Simulation summary

With r2SCAN+rVV10, we obtain for C11H13N5 in P-1 a hole mass (at 5° from a) of 33 m_e.

With r2SCAN, we obtain for MgZn2O3 in Imm2 a density of 4.763 g/cm³, a mean distance to the nearest neighbour of 1.966 Å, a lattice constant a of 3.231 Å, a lattice constant b of 9.663 Å, a lattice constant c of 4.535 Å and a mean distance from the O site to its 4 nearest neighbours of 1.972 Å.

With PBEsol+DMFT, we obtain for NbB in P21/m a largest lasting moment of a d shell in the paramagnet of 0.000 μB, a largest instantaneous moment of a d shell of 1.683 μB and a mass enhancement of the quasiparticles of 1.069.

With r2SCAN+rVV10, we obtain for Pnnm CuSe2(010) on Cm ScAl3N4(010) [wurtzite (11-20)] a shortest distance across of 1.97 Å and an interface dipole of 1.16 eV.

Calculations on Sr4Te3 in R-3m with r2SCAN yield an energy of formation of -1.70 eV per atom.

With a fit to the RPA's screening (on r2SCAN's bands), we obtain for CdAlSbTe in Pmm2 an inverse range of the screening of 1.12 Å⁻¹.

Calculations on ScPtPdCu in Pmmm with PBEsol yield a density of states within about 0.2 eV of the Fermi level of 0.189 states/eV per atom and a mean Fermi velocity of 4.375 10⁵ m/s.

With HSE06 with spin–orbit coupling, we obtain for conduction-band electrons in HgZn2Te3 in Cc a Seebeck coefficient at 600 K (doping 1e+18 per cm³) of -278 μV/K and a Seebeck coefficient at 600 K (doping 1e+19 per cm³) of -113 μV/K.

With r2SCAN with HSE06 band edges, we obtain for an As dopant on a S site (AsS) in RbPt2S3 in R-3m (growth conditions most conducive to defect formation) a formation energy with Fermi level in mid gap of 1.20 eV.

Calculations on α-Ta5Si3 in I4/mcm with r2SCAN yield a mean Bader basin volume (Ta) of 15.1 Å³ and a mean Bader basin volume (Si) of 17.0 Å³.

With r2SCAN, we obtain for Sc3Pd2Ga3 in P-62m an interband ε2 (0.5 eV) of 76, an interband ε2 (0.75 eV) of 48, an interband ε2 (1 eV) of 48, an interband ε2 (1.25 eV) of 31, an interband ε2 (1.5 eV) of 26 and an interband ε2 (2 eV) of 17.

With DD-RSH-CAM, we obtain for the Te self-interstitial (Te(i)) in ordered MgTe0.5S0.5 in P3m1 (remark: further charges may be stable) a transition level above valence band (+2/0) of 0.34 eV and a transition level below conduction band (+2/0) of 2.75 eV.